compound, symmetry, method, remark, result
vacancy-ordered double perovskite SnCs2Cl6, Fm-3m, PET-MAD-S 1.6 (machine-learned potential), -, volume of the unit cell (Z = 4) 1148 Å³
ordered Sn1.25Si0.75C, P3m1, r²SCAN, -, unit cell volume (12 atoms) 214.9 Å³
NiTa2S5, Cmcm, revPBE, it relaxed far from the starting structure, unit cell volume 915.5 Å³; number of formula units Z 4
Ga2Dy, P6/mmm, r²SCAN, -, cell volume (3 atoms) 61.77 Å³
MnNa2Cl4, Pbam, CHGNet 0.3.0 (machine-learned potential), -, unit cell volume (14 atoms) 324.1 Å³; volume per atom 23.15 Å³
TiSi2O6, C222, GGA-PBEsol, -, unit cell volume (18 atoms) 283.3 Å³
wurtzite CdS, P63mc, r²SCAN, -, cell volume (Z = 2) 101.9 Å³
IrLa2CaO6, P21/m, r²SCAN+rVV10, -, unit cell volume (20 atoms) 290.2 Å³
SrC3Cl, P21/m, r²SCAN, -, unit-cell volume 290.6 Å³; number of formula units Z 4
Mg2Zn4Se5Te, P3, PET-MAD-S 1.6 (machine-learned potential), -, conventional cell volume (Z = 1) 298.6 Å³
MgI2, P63/mmc, PBEsol+D3(BJ), -, unit cell volume 230.6 Å³; number of atoms in the cell 6
Ir2ZnAl, Fm-3m, PET-OMat-S (machine-learned potential), -, unit cell volume 221.2 Å³; number of atoms in the cell 16
Co4CN, Fdd2, GGA-PBEsol, -, conventional cell volume 423.5 Å³; number of formula units Z 8
NiMo2W, I4/mmm, AM05, -, conventional cell volume (Z = 2) 113.4 Å³
gamma-TiAl, P4/mmm, PET-OMat-S (machine-learned potential), -, unit cell volume (2 atoms) 32.47 Å³
AlN, -, r²SCAN, -, unit-cell volume 41.54 Å³; number of formula units Z 2
Cd2BeMg3Se6, P1, GGA-PBEsol, -, conventional cell volume 298.7 Å³; number of atoms in the cell 12
ScLa3Ge3, P-6m2, GGA-PBE, -, unit cell volume (Z = 1) 202.1 Å³; volume per atom 28.87 Å³
AgPdGa, P-6m2, r²SCAN, -, cell volume V (Z = 1) 47.68 Å³
ZnHg2Cd3Te6, P3m1, MACE-MPA-0 (machine-learned potential), -, conventional cell volume (12 atoms) 428.2 Å³
Ag3Rb2Cl5, C2/m, r²SCAN+rVV10, -, unit cell volume (20 atoms) 515.0 Å³; volume per atom 25.75 Å³
WNa4O5, I4, r²SCAN, -, cell volume (20 atoms) 248.3 Å³
FeMn3Ge2, Amm2, r²SCAN, -, cell volume V 166.4 Å³; number of formula units Z 2; volume per atom 13.87 Å³
omega-phase Ti, -, GGA-PBE, -, volume of the conventional unit cell 51.46 Å³; number of atoms in the cell 3
Pb2NaRbSb2, Cm, HSE, -, unit cell volume 443.1 Å³; number of formula units Z 2
AlSb, -, HSE06+D3, -, unit cell volume 225.7 Å³; number of atoms in the cell 8
In2AlGaSbAs3, Pmm2, r²SCANh, -, volume of the conventional unit cell (8 atoms) 214.4 Å³
CoRu2Sr3O9, P-1, PBE+U, -, unit cell volume 384.9 Å³; number of formula units Z 2
FeCm2SbO7, Imma, r²SCAN+U, -, unit-cell volume 567.2 Å³; number of atoms in the cell 44
GaAu2Cu9, P-3m1, r²SCAN+SOC, -, conventional cell volume (Z = 1) 153.0 Å³
SnMo3Nb3Ge, R3, vdW-DF3-opt1, -, volume of the conventional unit cell (hexagonal axes) 396.2 Å³; number of formula units Z 3
Sc3Y3AsS5, Cm, r²SCAN+SOC, -, unit cell volume 480.0 Å³; number of formula units Z 2